Compound  Functional  Remark  Result
66Al₂O₃·22.6Ta₂O₅·11.3TiO₂ glass  r²SCAN+rVV10  a learned potential made the glass  harmonic heat capacity (500 K) 0.624 J/(g K); harmonic heat capacity (600 K) 0.654 J/(g K)
amorphous W54Ta38Ir8  r²SCAN  a learned potential made the glass; some cells are partly ordered  harmonic heat capacity (500 K) 0.134 J/(g K); harmonic heat capacity (600 K) 0.135 J/(g K)
Si₆C₉₄ glass (2.103 g/cm3)  r²SCAN+rVV10  a learned potential made the glass  harmonic heat capacity (500 K) 1.23 J/(g K); harmonic heat capacity (600 K) 1.38 J/(g K)
62SnO₂·24ZnO·14HfO₂ glass  r²SCAN+rVV10  a learned potential made the glass  harmonic heat capacity (100 K) 0.159 J/(g K); harmonic heat capacity (150 K) 0.234 J/(g K); harmonic heat capacity (200 K) 0.293 J/(g K); harmonic heat capacity (250 K) 0.337 J/(g K); harmonic heat capacity (300 K) 0.369 J/(g K); harmonic heat capacity (400 K) 0.410 J/(g K)
68.1In₂O₃·18.5SnO₂·13.4ZnO glass  r²SCAN+rVV10  a learned potential made the glass  harmonic heat capacity (100 K) 0.167 J/(g K); harmonic heat capacity (150 K) 0.242 J/(g K); harmonic heat capacity (200 K) 0.298 J/(g K); harmonic heat capacity (250 K) 0.339 J/(g K); harmonic heat capacity (300 K) 0.367 J/(g K); harmonic heat capacity (400 K) 0.403 J/(g K)
48.4ZrO₂·18.5La₂O₃·24.2HfO₂·8.9Nb₂O₅ glass  r²SCAN+rVV10  a learned potential made the glass  harmonic heat capacity (100 K) 0.158 J/(g K); harmonic heat capacity (150 K) 0.237 J/(g K); harmonic heat capacity (200 K) 0.297 J/(g K); harmonic heat capacity (250 K) 0.340 J/(g K); harmonic heat capacity (300 K) 0.371 J/(g K); harmonic heat capacity (400 K) 0.410 J/(g K)
72.9Nb₂O₅·14Ga₂O₃·13.1SiO₂ glass  r²SCAN+rVV10  a learned potential made the glass  harmonic heat capacity (500 K) 0.591 J/(g K); harmonic heat capacity (600 K) 0.614 J/(g K)
61GeO₂·39TiO₂ glass  r²SCAN+rVV10  a learned potential made the glass  harmonic heat capacity (500 K) 0.678 J/(g K); harmonic heat capacity (600 K) 0.707 J/(g K)
amorphous C56B44 at 2.501 g/cm³  r²SCAN+rVV10  a learned potential made the glass  harmonic heat capacity (100 K) 0.134 J/(g K); harmonic heat capacity (150 K) 0.316 J/(g K); harmonic heat capacity (200 K) 0.524 J/(g K); harmonic heat capacity (250 K) 0.732 J/(g K); harmonic heat capacity (300 K) 0.925 J/(g K); harmonic heat capacity (400 K) 1.24 J/(g K)
60ZnO·20GeO₂·20WO₃ glass  r²SCAN+rVV10  a learned potential made the glass  harmonic heat capacity (500 K) 0.495 J/(g K); harmonic heat capacity (600 K) 0.512 J/(g K)
68.4TiO₂·23.7La₂O₃·7.9Al₂O₃ glass  r²SCAN+rVV10  a learned potential made the glass  harmonic heat capacity (500 K) 0.577 J/(g K); harmonic heat capacity (600 K) 0.597 J/(g K)
Si₁₇C₈₃ glass (2.318 g/cm3)  r²SCAN+rVV10  a learned potential made the glass  harmonic heat capacity (500 K) 1.16 J/(g K); harmonic heat capacity (600 K) 1.27 J/(g K)
amorphous Si46Te54  r²SCAN+rVV10  a learned potential made the glass  harmonic heat capacity (100 K) 0.180 J/(g K); harmonic heat capacity (150 K) 0.222 J/(g K); harmonic heat capacity (200 K) 0.248 J/(g K); harmonic heat capacity (250 K) 0.264 J/(g K); harmonic heat capacity (300 K) 0.275 J/(g K); harmonic heat capacity (400 K) 0.287 J/(g K)
glassy W₅₇Ti₃₅Zn₈  r²SCAN  a learned potential made the glass; some cells are partly ordered  harmonic heat capacity (500 K) 0.193 J/(g K); harmonic heat capacity (600 K) 0.194 J/(g K)
27.9Al₂O₃·52.9HfO₂·19.1La₂O₃ glass  r²SCAN+rVV10  a learned potential made the glass  harmonic heat capacity (500 K) 0.428 J/(g K); harmonic heat capacity (600 K) 0.444 J/(g K)
amorphous Sb25Se44S31  r²SCAN+rVV10  a learned potential made the glass  harmonic heat capacity (100 K) 0.227 J/(g K); harmonic heat capacity (150 K) 0.270 J/(g K); harmonic heat capacity (200 K) 0.292 J/(g K); harmonic heat capacity (250 K) 0.305 J/(g K); harmonic heat capacity (300 K) 0.312 J/(g K); harmonic heat capacity (400 K) 0.320 J/(g K)
amorphous Al83Hf17 oxynitride with 43% N  r²SCAN+rVV10  a learned potential made the glass  harmonic heat capacity (500 K) 0.665 J/(g K); harmonic heat capacity (600 K) 0.700 J/(g K)
As₄₄Se₅₆ glass  r²SCAN+rVV10  a learned potential made the glass  harmonic heat capacity (100 K) 0.225 J/(g K); harmonic heat capacity (150 K) 0.269 J/(g K); harmonic heat capacity (200 K) 0.289 J/(g K); harmonic heat capacity (250 K) 0.301 J/(g K); harmonic heat capacity (300 K) 0.307 J/(g K); harmonic heat capacity (400 K) 0.314 J/(g K)
B₁₀C₄₅H₄₅ glass (2.194 g/cm3)  r²SCAN+rVV10  a learned potential made the glass; the glass is under strong stress  harmonic heat capacity (500 K) 1.75 J/(g K); harmonic heat capacity (600 K) 2.04 J/(g K)
glassy Co₆₇Hf₂₀Nb₁₃  r²SCAN  a learned potential made the glass  harmonic heat capacity (500 K) 0.280 J/(g K); harmonic heat capacity (600 K) 0.281 J/(g K)
59SiO₂·15.6Al₂O₃·25.4CaO glass  r²SCAN+rVV10  a learned potential made the glass  harmonic heat capacity (100 K) 0.273 J/(g K); harmonic heat capacity (150 K) 0.429 J/(g K); harmonic heat capacity (200 K) 0.556 J/(g K); harmonic heat capacity (250 K) 0.660 J/(g K); harmonic heat capacity (300 K) 0.744 J/(g K); harmonic heat capacity (400 K) 0.868 J/(g K)
As₃₅Se₆₅ glass  r²SCAN+rVV10  a learned potential made the glass  harmonic heat capacity (500 K) 0.316 J/(g K); harmonic heat capacity (600 K) 0.317 J/(g K)
amorphous Si72La28 oxynitride with 69% N  r²SCAN+rVV10  a learned potential made the glass  harmonic heat capacity (500 K) 0.607 J/(g K); harmonic heat capacity (600 K) 0.642 J/(g K)
glassy Co₈₀Ta₂₀  r²SCAN  a learned potential made the glass  harmonic heat capacity (500 K) 0.292 J/(g K); harmonic heat capacity (600 K) 0.294 J/(g K)